Simulation summary

NiC2N2SeS [Cm, monoclinic] was studied in r²SCAN+rVV10 (remark: another spin order may be lower), where its total magnetic moment per formula unit equals 2.00 μB.
Within r2SCAN, CsAgInF6 [Imma, orthorhombic] is found to have a total magnetic moment per formula unit of 0.00 μB.
Within HSE06, XA-type Mn2FeAl (remark: another spin order may be lower) is found to have a total magnetic moment per formula unit of 11.25 μB.
AuVO3 [Cmcm, orthorhombic] was studied in r2SCAN, where its total magnetic moment per formula unit equals 0.00 μB.
ScGa3HO5 [C2/m] was studied in HSE06, where its total magnetic moment per formula unit equals 0.00 μB.
Within LAK, La3Ni [Pnma, orthorhombic] is found to have a total magnetic moment per formula unit of 1.0 μB.
Within r2SCAN, Sc2MnRh9 [P4/mmm, tetragonal] is found to have a total magnetic moment per formula unit of 0.00 μB.
millerite-type nickel selenide was studied in r2SCAN, where its total magnetic moment per formula unit equals 0.00 μB.